Computed values

When Ca-site Li (Li_Ca) in orthorhombic Ca₃In₂As₄ (space group Pnnm) (Wyckoff position 2a at (0, 0, 0), chemical potentials most favourable to the defect) is calculated with r2SCAN+rVV10 with HSE06 band edges, the defect formation energy of the 0 charge state for E_F at the valence band edge is 0.51 eV and the defect formation energy of the -1 charge state for E_F at the valence band edge is 0.52 eV.
We ran r2SCAN with HSE06 band edges on Y-site Co (Co_Y) in rhombohedral Sr₆YAl(BO₃)₆ (space group R-3) (at the defect's most favorable μ limit) (remark: further charges may be stable) and found that its defect formation energy of the 0 charge state for E_F at the valence band edge is 0.59 eV, its defect formation energy of the -1 charge state for E_F at the valence band edge is 3.06 eV and its defect formation energy of the -2 charge state for E_F at the valence band edge is 8.74 eV.
We ran r2SCAN+rVV10 with HSE06 band edges on interstitial Se (Seᵢ) in orthorhombic SrIn₂Se₄ (space group Fddd) (at the defect's most favorable μ limit) (remark: further charges may be stable) and found that its defect formation energy of the +2 charge state for E_F at the valence band edge is -0.50 eV, its defect formation energy of the +1 charge state for E_F at the valence band edge is 0.28 eV, its defect formation energy of the 0 charge state for E_F at the valence band edge is 0.90 eV, its defect formation energy of the -1 charge state for E_F at the valence band edge is 2.76 eV and its defect formation energy of the -2 charge state for E_F at the valence band edge is 4.28 eV.
We ran r2SCAN+rVV10 with HSE06 band edges on S-site F (F_S) in orthorhombic Mg₄Se₃S (space group Pmn2₁) (at the defect's most favorable μ limit) and found that its defect formation energy of the +1 charge state for E_F at the valence band edge is -1.09 eV, its defect formation energy of the 0 charge state for E_F at the valence band edge is 1.83 eV and its defect formation energy of the -1 charge state for E_F at the valence band edge is 5.17 eV.
We ran r2SCAN with HSE06 band edges on H at an interstitial site (Hᵢ) in rhombohedral BaMg(CO₃)₂ (space group R-3c) (at the defect's most favorable μ limit) (remark: further charges may be stable) and found that its defect formation energy of the +1 charge state for E_F at the valence band edge is -1.53 eV and its defect formation energy of the -1 charge state for E_F at the valence band edge is 4.86 eV.
When Cd-site In (In_Cd) in tetragonal CdZnSi₂P₄ (space group I-4) (at the defect's most favorable μ limit) is calculated with r2SCAN with HSE06 band edges, the defect formation energy of the +1 charge state for E_F at the valence band edge is -1.15 eV and the defect formation energy of the 0 charge state for E_F at the valence band edge is 0.94 eV.
When O vacancy in La2ZnPdO6 (space group P21/c) (site 4e at 0.34 0.21 0.05, in equilibrium with the phases into which the crystal would decompose) is calculated with r2SCAN with HSE06 band edges, the defect formation energy of the +1 charge state for E_F at the valence band edge is -0.04 eV and the defect formation energy of the 0 charge state for E_F at the valence band edge is 1.62 eV.
When a Ga vacancy (V_Ga) in orthorhombic CaGa₂O₄ (space group Pna2₁) (Wyckoff position 4a at (0.15, 0.24, 0.35), chemical potentials most favourable to the defect) is calculated with r2SCAN with HSE06 band edges (remark: further charges may be stable), the defect formation energy of the -3 charge state for E_F at the valence band edge is 12.24 eV.
When In-site Sn (Sn_In) in tetragonal InAlP₂ (space group I-42d) (at the defect's most favorable μ limit) is calculated with r2SCAN with HSE06 band edges (remark: further charges may be stable), the defect formation energy of the +1 charge state for E_F at the valence band edge is -1.02 eV and the defect formation energy of the -1 charge state for E_F at the valence band edge is 3.34 eV.
When Cd-site In (In_Cd) in rock-salt CdS (at the defect's most favorable μ limit) is calculated with r2SCAN with HSE06 band edges (remark: Its formation energy is below zero at every Fermi level, so either the crystal takes up this defect in bulk, or a competing phase that would limit it isn't listed), the defect formation energy of the +1 charge state for E_F at the valence band edge is -1.44 eV and the defect formation energy of the 0 charge state for E_F at the valence band edge is -0.20 eV.
We ran r2SCAN with HSE06 band edges on antisite N on the Al sublattice (N_Al) in cubic AlN (space group F-43m) (at the defect's most favorable μ limit) and found that its defect formation energy of the +2 charge state for E_F at the valence band edge is 5.39 eV, its defect formation energy of the +1 charge state for E_F at the valence band edge is 6.82 eV, its defect formation energy of the 0 charge state for E_F at the valence band edge is 9.22 eV, its defect formation energy of the -1 charge state for E_F at the valence band edge is 12.29 eV and its defect formation energy of the -2 charge state for E_F at the valence band edge is 16.80 eV.
We ran r2SCAN with HSE06 band edges on a Pt vacancy (V_Pt) in monoclinic AgPtO₂ (space group P2/m) (1d (0.5, 0, 0), μ_i fixed by equilibrium with the decomposition products) (remark: further charges may be stable) and found that its defect formation energy of the -2 charge state for E_F at the valence band edge is 3.25 eV.
We ran r2SCAN+rVV10 with HSE06 band edges on Br on S's site in ZrS3 (space group P21/m) (site 2e at 0.74 0.25 0.45, in the growth that favours it most) (remark: further charges may be stable) and found that its defect formation energy of the +1 charge state for E_F at the valence band edge is -0.07 eV and its defect formation energy of the 0 charge state for E_F at the valence band edge is 1.80 eV.
When S vacancy in Cu2In2Te3S (space group C2) (in the growth that favours it most) is calculated with r2SCAN+rVV10 with HSE06 band edges, the defect formation energy of the 0 charge state for E_F at the valence band edge is 1.32 eV, the defect formation energy of the -1 charge state for E_F at the valence band edge is 2.31 eV and the defect formation energy of the -2 charge state for E_F at the valence band edge is 3.37 eV.
When N on O's site in Ba2LaNbO6 (space group C2/m) (site 8j at 0.04 0.27 0.32, in the growth that favours it most) is calculated with r2SCAN with HSE06 band edges (remark: further charges may be stable), the defect formation energy of the +3 charge state for E_F at the valence band edge is -3.26 eV, the defect formation energy of the +2 charge state for E_F at the valence band edge is -1.70 eV, the defect formation energy of the 0 charge state for E_F at the valence band edge is 2.29 eV and the defect formation energy of the -1 charge state for E_F at the valence band edge is 4.11 eV.
We ran r2SCAN with HSE06 band edges on interstitial F in zinc-blende GeSi (space group F-43m) (in the growth that favours it most) and found that its defect formation energy of the -1 charge state for E_F at the valence band edge is 2.76 eV.
When antisite As on the In sublattice (As_In) in chalcopyrite-ordered InGaAs₂ (at the defect's most favorable μ limit) is calculated with r2SCAN+rVV10 with HSE06 band edges, the defect formation energy of the +2 charge state for E_F at the valence band edge is 0.69 eV, the defect formation energy of the +1 charge state for E_F at the valence band edge is 0.84 eV, the defect formation energy of the 0 charge state for E_F at the valence band edge is 1.39 eV and the defect formation energy of the -1 charge state for E_F at the valence band edge is 2.90 eV.
When interstitial Cu in C (space group Fd-3m) (in the growth that favours it most) is calculated with r2SCAN with HSE06 band edges, the defect formation energy of the +1 charge state for E_F at the valence band edge is 14.54 eV and the defect formation energy of the 0 charge state for E_F at the valence band edge is 17.85 eV.
When antisite Ca on the Li sublattice (Ca_Li) in orthorhombic Li₄Ca(BO₃)₂ (space group Pnnm) (4g site at (0.17, 0.45, 0), under growth conditions most favorable to the defect) is calculated with r2SCAN with HSE06 band edges, the defect formation energy of the +1 charge state for E_F at the valence band edge is -3.00 eV, the defect formation energy of the 0 charge state for E_F at the valence band edge is 2.64 eV and the defect formation energy of the -1 charge state for E_F at the valence band edge is 8.42 eV.
When Mg-site Cr (Cr_Mg) in tetragonal AgMgAsO₄ (space group I-4) (Δμ from equilibrium with the host's decomposition products) is calculated with r2SCAN with HSE06 band edges (remark: further charges may be stable), the defect formation energy of the 0 charge state for E_F at the valence band edge is 2.37 eV.
We ran r2SCAN+rVV10 with HSE06 band edges on a Si vacancy (V_Si) in tetragonal Ag₂CdSiTe₄ (space group I-42m) (at the defect's most favorable μ limit) and found that its defect formation energy of the -4 charge state for E_F at the valence band edge is 5.90 eV.
When Co on Cd's site in HgCd3Se4 (space group Pmn21) (site 2a at 0 0.83 0.5, in the growth that favours it most) is calculated with r2SCAN+rVV10 with HSE06 band edges, the defect formation energy of the +2 charge state for E_F at the valence band edge is 0.93 eV, the defect formation energy of the +1 charge state for E_F at the valence band edge is 0.21 eV, the defect formation energy of the 0 charge state for E_F at the valence band edge is 0.16 eV and the defect formation energy of the -1 charge state for E_F at the valence band edge is 1.97 eV.
When Se-site O (O_Se) in monoclinic GeAsSe (space group C2/m) (at the defect's most favorable μ limit) is calculated with r2SCAN+rVV10 with HSE06 band edges, the defect formation energy of the 0 charge state for E_F at the valence band edge is 0.90 eV.
We ran r2SCAN with HSE06 band edges on N-site O (O_N) in cubic InGa₃N₄ (space group P-43m) (Δμ from equilibrium with the host's decomposition products) and found that its defect formation energy of the +1 charge state for E_F at the valence band edge is -1.30 eV and its defect formation energy of the 0 charge state for E_F at the valence band edge is 0.83 eV.